r²SCAN predicts that Ta4Pt5Sn5 (I-4) has an energy above the ground-state hull of 0.0 meV atom⁻¹, an energy of cohesion of 6.03 eV atom⁻¹, a ρ_calc of 12.67 g/cm^3 and a heat of formation with spin-orbit effects included of -0.571 eV atom⁻¹.

r2SCAN+U+rVV10 predicts that NiSeO2 (C2) has an energy above the ground-state hull of 392 meV atom⁻¹ and a ρ_calc of 4.81 g/cm^3.

r²SCAN gives Pa2O5 (C2/c) an energy above the ground-state hull of 46 meV atom⁻¹, an energy of cohesion of 7.65 eV atom⁻¹, a ρ_calc of 7.79 g/cm^3 and a heat of formation with spin-orbit effects included of -3.829 eV atom⁻¹. As measured, Pa2O5 (cubic fluorite-related, Fm-3m) has a density of 11.14 g/cm³.

r2SCAN+U gives MgZn6V12O24 (P1) an energy above the ground-state hull of 81 meV atom⁻¹ and a ρ_calc of 5.13 g/cm^3.